First-principles data

W2O11P2 (Pnma)
functional: r2SCAN meta-GGA
E_coh (SOC): 5.85 eV per atom

Rh(111) on SnO2(100) (rutile structure)
functional: r²SCAN+rVV10 with HSE06 band edges
remark: the interface didn't stay intact
n-type barrier height: 0.34 eV

MnCeSi (P4/nmm), Ge dopant on a Si site, 1 of 8 replaced
functional: r²SCAN+SOC
average DOS within approximately ±0.4 eV of the Fermi level: 1.748 states/eV per atom

orthorhombic Ni2Si(100)/cubic TmMg(110)
functional: r²SCAN+rVV10
ideal work of separation (W_sep): 3.78 J m⁻²
shortest interatomic distance across the interface: 2.46 Å
ΔΦ (Ni2Si relative to TmMg): 0.695 eV

InAlBSb3 (Pmn21)
functional: r2SCAN meta-GGA
ΔEf: 0.1 eV per atom

Pb2AgCl5 (C2/c)
functional: r²SCAN+rVV10
splitting of the top two valence bands: 0.44 eV

Al9Ca5 (R-3m)
functional: r2SCAN meta-GGA
wavelength of the reflectance dip: 700 nm
reflectivity at the dip wavelength: 55 %

Ca0.5Pb0.5HfO3/Sr0.5Pb0.5HfO3 on Sr0.5Pb0.5HfO3(001)
functional: a dielectric-dependent hybrid+SOC
VBM of Ca0.5Pb0.5HfO3 relative to Sr0.5Pb0.5HfO3: 0.162 eV
computed Eg(Ca0.5Pb0.5HfO3): 4.42 eV
computed Eg(Sr0.5Pb0.5HfO3): 4.27 eV

1T-SnSeS
functional: r²SCAN and r²SCAN+rVV10
highest polar longitudinal optical phonon frequency: 329 1/cm

Al16Fe7Zr6 (Fm-3m)
functional: r2SCAN meta-GGA
plasma frequency: 2.04 eV
RMS Fermi velocity: 2.33 ×10⁵ m/s
electrical resistivity times electron MFP: 29.6 ×10⁻¹⁶ Ω m²
degree of spin polarization of the current: 16 %

Ba3Fe2O7 (I4/mmm)
functional: HSE06 hybrid DFT
computed energy gap for one spin direction: 2.24 eV

PtMgAs (F-43m)
functional: r2SCAN meta-GGA
real dielectric function ε1(633 nm): -1.9
optical dielectric constant (imaginary part, 633 nm): 7.5

Co3Mg2O8 (P63mc), temperature: 600 K
functional: r²SCAN+U
lattice thermal conductivity: 10 W/mK
monoisotopic lattice thermal conductivity: 10 W/mK
lattice thermal conductivity at a crystallite size of 100 nm: 7.1 W/mK
lattice thermal diffusivity: 2.7 mm²/s
isochoric heat capacity Cv: 3.80 MJ/(m³ K)
heat-capacity-weighted phonon–phonon linewidth in per cent of frequency: 1.6

Lu2Cu2O5 (Pna21)
functional: r2SCAN meta-GGA
stiffness coefficient c44: 54.6 GPa
stiffness coefficient c55: 78.1 GPa
stiffness coefficient c66: 36.4 GPa

Y3CsF10 (Fm-3m)
functional: r2SCAN meta-GGA
net spin moment: 0.0 μB per atom

Ca6Si2Sb (Immm)
functional: r2SCAN meta-GGA
wavelength of the reflectance dip: 560 nm
reflectivity at the dip wavelength: 37 %